1. Si2 Te2 Ti5 (Cmce, no. 64): DFT-r2SCAN E_f -0.78 eV/atom
2. Au3 Cd1 (I4/mmm, no. 139): DFT-r2SCAN K0 131 GPa
3. Ge1 Li2 Mg1 S4 (Pmn21, no. 31): r²SCAN shifted to the HSE06 gap energy at which direct absorption first reaches 1 per micrometre 4.06 eV, theoretical absorption onset energy minus bandgap 0.20 eV, energy at which direct absorption first reaches 10 per micrometre 4.55 eV, direct optical absorption coefficient α at λ = 589 nm 0.00 per μm, ideal solar cell efficiency η (thickness L = 0.5 μm, direct absorption) 0.0 %
4. B1 C2 F13 O1 Se1 (P1, no. 1): DFT-HSE06 theoretical Eg 6.66 eV
5. Al1 Er1 O6 Te1 (P-31c, no. 163): DFT-r2SCAN me* (DOS) 0.56 m_0, 300 K effective density of conduction-band states NC 1e+19 cm^-3, splitting between the lowest and second-lowest conduction bands 0.61 eV, effective mass (holes) 3.8 m_0, valence-band density-of-states effective mass 13 m_0, effective density of states for holes at room temperature 1.2e+21 cm^-3
6. Cd3 Pb3 Th2 (Pmmm, no. 47): DFT-r2SCAN interband contribution to ε2 at 0.5 eV 101, interband contribution to ε2 at 0.75 eV 55, interband contribution to ε2 at 1 eV 38, interband contribution to ε2 at 1.25 eV 28, interband contribution to ε2 at 1.5 eV 21, interband contribution to ε2 at 2 eV 16
7. Ca1 Co1 O6 Sr3 (R-3c, no. 167): r²SCAN+U site-projected magnetic moment of Co 1.13 μ_B, site-projected magnetic moment of O -0.03 μ_B
8. InPS4 (C2/m): r²SCAN+rVV10 in-plane conduction-band effective mass 0.57 m_0, me* (DOS) 0.64 m_0, 300 K effective density of conduction-band states NC 1.3e+19 cm^-3, splitting between the lowest and second-lowest conduction bands 0.71 eV, effective mass (holes) 1.1 m_0, hole mass mh along the layers 0.90 m_0
9. F6 Ga1 Na1 Zn1 (P-31c, no. 163): DFT-r2SCAN 2p-projected electron count per F site in the occupied bands 5.7, centre of gravity of the occupied F 2p states with respect to the top of the valence band -2.15 eV
10. Cd1 Zr4 (I4/mmm, no. 139): MACE-MPA-0 (machine-learned potential) stiffness matrix element C44 50.33 GPa, Hill-averaged Poisson ratio 0.349, longitudinal sound velocity vl (polycrystalline) 4.212 km s⁻¹, transverse sound velocity vt of the polycrystalline aggregate 2.027 km s⁻¹, Debye temperature ΘD from the average sound velocity 239.4 K
11. Ag8CuMg15Ga7SnS32 (P1): r²SCANh E_f -1.11 eV/atom
12. Sr2LaTaO6 (C2/m): r²SCAN shifted to the HSE06 gap long-wavelength refractive index 1.97, ε_inf 3.88, 589 nm refractive index 2.01, Δn (long-wavelength limit) 0.025, optical anisotropy Δn (589 nm) 0.027, constringence 36
13. Bi1 Pt2 Zr2 (P4/mbm, no. 127): DFT-r2SCAN E_f -0.86 eV/atom
14. SrZnOTe (P63mc): PET-OMAD-S (machine-learned potential) mean atomic volume 22.7 Å³ per atom
15. MgZnSe2 (Pna21), (010) surface: DFT-r2SCAN E_surf 0.43 J m-2
16. Ag1 Li1 O4 Sr2 (P4/mmm, no. 123): DFT-r2SCAN theoretical Eg 1.07 eV